At the r2SCAN level, Cd1 Mg1 S2 (No. 33) shows a bulk modulus K of 60 GPa.

At the r2SCAN level, Ca4 Ga3 Ge1 (No. 25) shows a minimum Ga–Ga interatomic distance of 2.53 Å, a first-neighbor distance r(Ga–Ge) of 2.61 Å, a first-neighbor distance r(Ca–Ga) of 3.16 Å and a first-neighbor distance r(Ca–Ge) of 3.16 Å.

At the HSE06 level, As3 Cd4 K1 (No. 166) shows a calculated smallest direct gap of 0.08 eV and a calculated electronic band gap E$_g$ with SOC included of 0.00 eV.

At the r2SCAN level, Au1 Cu1 Ga1 (No. 107) shows a V/N of 15 A^3/atom.

At the r²SCAN+rVV10 level, Ag1 Br6 Fr2 Sb1 (No. 225) shows a 4d orbital population per Ag atom (occupied states) of 9.9, a centre of gravity of the occupied Ag 4d states with respect to the top of the valence band of -3.26 eV, a 5s orbital population per Sb atom (occupied states) of 2.0, a centre of gravity of the occupied Sb 5s states with respect to the top of the valence band of -8.40 eV, a 5p orbital population per Sb atom (occupied states) of 2.2 and a 4p orbital population per Br atom (occupied states) of 5.5.

At the PBEsol level, Ag1 Ba2 Li1 P2 (No. 12) shows a formation enthalpy of -0.9 eV per atom.

At the r2SCAN level, Ti3 W1 (No. 63) shows a mean atoms-in-molecules (AIM) basin volume for Ti of 12.9 Å^3 and a mean atoms-in-molecules (AIM) basin volume for W of 27.4 Å^3.

According to r2SCAN, Cu2 Ge1 S2 Se2 Zn1 (No. 31) (remark: signs depend on the cell's orientation) has a piezoelectric modulus d$_{15}$ of 0.7 pC/N, a piezoelectric modulus d$_{24}$ of 0.0 pC/N, a piezoelectric modulus d$_{31}$ of 0.7 pC/N, a piezoelectric modulus d$_{32}$ of 0.8 pC/N and a piezoelectric modulus d$_{33}$ of -0.5 pC/N.

At the r2SCAN level, Ag8 Ga2 Zn1 (No. 12) shows a real part of the dielectric function at 633 nm of -18 and an ε″(633 nm) of 12.

According to r²SCAN+SOC, Ge1 H2 K3 N1 O3 (No. 2) has a spin splitting of the valence band of 0.00 meV, a valence-band linear Rashba/Dresselhaus spin-splitting coefficient of 0.00 eV Å, a conduction-band spin splitting of 0.00 meV and a SOC-induced spin-splitting parameter α (conduction band) of 0.00 eV Å.

According to r²SCAN+SOC, As1 Pr1 S1 (No. 62) (remark: The undoped crystal's own electrons and holes change the coefficient by 10 μV/K or more up to 10¹⁸ per cm³ at 300 K, up to 10¹⁹ at 600 K and up to 10²⁰ at 900 K, and the second set's often at heavier doping and lower temperature too. Those values, of which some even have their sign reversed, hang on the gap, and on giving electrons and holes the same relaxation time. r2SCAN usually makes a gap too narrow. In the DFT code and without spin-orbit coupling, HSE06 gives these bands a gap of 0.05 eV) has an intrinsic electrical conductivity in the a direction divided by the relaxation time at room temperature of 0.026 ×10¹⁸ per Ω m s, an intrinsic electrical conductivity in the a direction divided by the relaxation time at 600 K of 0.18 ×10¹⁸ per Ω m s, an intrinsic electrical conductivity in the a direction divided by the relaxation time at 900 K of 0.46 ×10¹⁸ per Ω m s, a σ$_b$/τ (undoped, 300 K) of 2.5 ×10¹⁸ per Ω m s, a σ$_b$/τ (undoped, 600 K) of 13 ×10¹⁸ per Ω m s and a σ$_b$/τ (undoped, 900 K) of 25 ×10¹⁸ per Ω m s.

At the PBEsol level, Cu1 Se2 Y1 (No. 156) shows a lowest optical phonon frequency at Γ (imaginary shown as negative) of 40.08 cm⁻¹.

According to r²SCAN+rVV10, NaBi2PaS6 (R3) has a first-neighbor distance r(Pa–S) of 2.64 Å, a first-neighbor distance r(Na–S) of 2.77 Å and a first-neighbor distance r(Bi–S) of 2.78 Å.

At the r2SCAN level, F5 O2 Pb2 V1 (No. 2) shows an electron Fröhlich parameter α$_e$ of 11.9, a Fröhlich electron-phonon coupling parameter for holes of 7.98 and an effective LO phonon energy ħω_LO of 38 meV.

According to r2SCAN, Y2AlSi (Amm2) (remark: metallic, and in good metals electrons carry most of the heat) has a B/G of 1.38, a P-wave velocity V$_P$ of 6.13 km/s, a v$_t$ of 3.72 km/s, a mean acoustic wave velocity of 4.11 km/s, a Debye temperature T$_D$ of 427 K and a minimal lattice thermal conductivity (k$_{min}$) of 0.92 W m-1 K-1.

According to SG4, substitutional Sb on the Ge site in Ge1 Ni3 Pt1 Si3 (No. 146) (sublattice concentration 1/4) (remark: doubtful: it includes the strain energy of another functional's geometry) has a ΔE$_{sub}$ of 0.8 eV.

At the r2SCAN level, K2 O8 Pb1 S2 (No. 166) shows an effective mass of holes in the a–b plane of 2.4 m0 and a m$_h$* along c of 14 m0.

According to PBEsol, a neutral Ir monovacancy (next to 11 Ir and 1 Mn) in Ir8 Mn1 (No. 139) (27-atom supercell) has an average displacement of first-nearest-neighbor atoms away from the defect site of -0.019 Å and a largest displacement of a host atom of 0.082 Å.

According to r2SCAN, Ag1 Au1 Na2 S2 (No. 187) has a formation enthalpy of -0.7 eV per atom.

At the r2SCAN level, La1 Sn3 Ti1 (No. 194) shows a V/N of 26 A^3/atom.

According to r²SCAN+rVV10, the (110) surface of LiPtZn2 (Fm-3m) has a work function of 4.4 eV.

According to r2SCAN, Na3 S6 Sr2 Ta1 (No. 12) has a mean atoms-in-molecules (AIM) basin volume for Na of 9.8 Å^3, a mean atoms-in-molecules (AIM) basin volume for Sr of 18.3 Å^3, a mean atoms-in-molecules (AIM) basin volume for Ta of 12.3 Å^3 and a mean atoms-in-molecules (AIM) basin volume for S of 33.9 Å^3.

At the rev-vdW-DF2 level, FrCsS (Pnma) shows a V/N of 41 A^3/atom.

At the r²SCAN+rVV10 level, the (001) surface of O4 Ra2 Zr1 (No. 139) (slab thickness = 13.8 Å) shows a calculated E$_g$^dir of 3.131 eV.